First-principles data

- TiZrSe4 [I-4m2]: LDA unit cell volume 273.1 Å³, number of formula units Z 2
- PtPb2I6 [P21/c]: r2SCAN+rVV10 unit cell volume 647.5 Å³, number of atoms in the cell 18, volume per atom 35.97 Å³